DFT-r2SCAN gives LaPd2BiAs in P4/nmm a mean Bader charge (La) of 1.62 e, a mean Bader charge (Pd) of -0.54 e, a mean Bader charge (Bi) of -0.15 e and a mean Bader charge (As) of -0.40 e.
r2SCAN+U predicts that CuSc2B4O10 in P21/c has a mean Bader charge (Cu) of 1.24 e, a mean Bader charge (Sc) of 2.16 e, a mean Bader charge (B) of 2.43 e and a mean Bader charge (O) of -1.53 e.
DFT-r2SCAN predicts that Y5CoRh4 in P4/mmm has a mean Bader charge (Y) of 1.58 e, a mean Bader charge (Co) of -1.35 e and a mean Bader charge (Rh) of -1.63 e.
DFT-r2SCAN predicts that Rb3CeF7 in Cm has a mean Bader charge (Rb) of 0.91 e, a mean Bader charge (Ce) of 2.63 e and a mean Bader charge (F) of -0.77 e.
DFT-r2SCAN predicts that LaIr2Al3 in P6/mmm has a mean Bader charge (La) of 1.41 e, a mean Bader charge (Ir) of -3.12 e and a mean Bader charge (Al) of 1.61 e.
DFT-r2SCAN gives Sc2CuZn2 in C2/m a mean Bader charge (Sc) of 1.51 e, a mean Bader charge (Cu) of -1.14 e and a mean Bader charge (Zn) of -0.94 e.
r2SCAN+rVV10 predicts that CsLa2CuTeSe3 in Cmcm has a mean Bader charge (Cs) of 0.79 e, a mean Bader charge (La) of 1.79 e, a mean Bader charge (Cu) of 0.35 e, a mean Bader charge (Te) of -1.25 e and a mean Bader charge (Se) of -1.16 e.
DFT-r2SCAN gives Ti8CoAl2 in Immm a mean Bader charge (Ti) of 0.66 e, a mean Bader charge (Co) of -2.37 e and a mean Bader charge (Al) of -1.46 e.
r2SCAN+rVV10 gives AuSnF6 in P-1 a mean Bader charge (Au) of 1.30 e, a mean Bader charge (Sn) of 2.83 e and a mean Bader charge (F) of -0.69 e.
DFT-r2SCAN gives Cu2ZrTe2Se in C2/m a mean Bader charge (Cu) of 0.17 e, a mean Bader charge (Zr) of 1.81 e, a mean Bader charge (Te) of -0.61 e and a mean Bader charge (Se) of -0.92 e.
DFT-r2SCAN predicts that Ni14PdPt in Amm2 has a mean Bader charge (Ni) of 0.07 e, a mean Bader charge (Pd) of -0.29 e and a mean Bader charge (Pt) of -0.63 e.
DFT-r2SCAN gives RbGa3(SeO3)2F6 in P63mc a mean Bader charge (Rb) of 0.93 e, a mean Bader charge (Ga) of 2.16 e, a mean Bader charge (Se) of 2.16 e, a mean Bader charge (O) of -1.17 e and a mean Bader charge (F) of -0.78 e.
DFT-r2SCAN predicts that Ag3SbF12 in P-1 has a mean Bader charge (Ag) of 1.41 e, a mean Bader charge (Sb) of 3.40 e and a mean Bader charge (F) of -0.64 e.
r2SCAN+U gives CsPuO2(CO3) in P63/mmc a mean Bader charge (Cs) of 0.91 e, a mean Bader charge (Pu) of 2.53 e, a mean Bader charge (C) of 2.35 e and a mean Bader charge (O) of -1.16 e.
DFT-r2SCAN gives Y2CoNi3 in R-3m a mean Bader charge (Y) of 1.47 e, a mean Bader charge (Co) of -0.62 e and a mean Bader charge (Ni) of -0.78 e.
DFT-r2SCAN gives DyNi4Si in Cmmm a mean Bader charge (Dy) of 1.61 e, a mean Bader charge (Ni) of -0.42 e and a mean Bader charge (Si) of 0.08 e.
r2SCAN+rVV10 predicts that (NO)(SO3Cl) in P21/c has a mean Bader charge (N) of 0.94 e, a mean Bader charge (S) of 3.58 e, a mean Bader charge (Cl) of -0.25 e and a mean Bader charge (O) of -1.07 e.
DFT-r2SCAN predicts that IrPd2Pt in P4mm has a mean Bader charge (Ir) of 0.08 e, a mean Bader charge (Pd) of 0.01 e and a mean Bader charge (Pt) of -0.11 e.
r2SCAN+rVV10 gives Ba2CdBiAs in Cmc21 a mean Bader charge (Ba) of 1.29 e, a mean Bader charge (Cd) of 0.17 e, a mean Bader charge (Bi) of -1.32 e and a mean Bader charge (As) of -1.42 e.
DFT-r2SCAN predicts that Rb3Tl3HgF8 in R-3m has a mean Bader charge (Rb) of 0.89 e, a mean Bader charge (Tl) of 0.84 e, a mean Bader charge (Hg) of 1.26 e and a mean Bader charge (F) of -0.81 e.
DFT-r2SCAN gives V2RuRh3 in P2/m a mean Bader charge (V) of 1.09 e, a mean Bader charge (Ru) of -0.09 e and a mean Bader charge (Rh) of -0.70 e.
DFT-r2SCAN gives V6W3Mo in P21/m a mean Bader charge (V) of 0.60 e, a mean Bader charge (W) of -0.93 e and a mean Bader charge (Mo) of -0.79 e.
r2SCAN+U predicts that CaCo12O19 in P63/mmc has a mean Bader charge (Ca) of 1.65 e, a mean Bader charge (Co) of 1.53 e and a mean Bader charge (O) of -1.05 e.
r2SCAN+rVV10 gives GdHIF in R-3m a mean Bader charge (Gd) of 2.04 e, a mean Bader charge (H) of -0.63 e, a mean Bader charge (I) of -0.59 e and a mean Bader charge (F) of -0.82 e.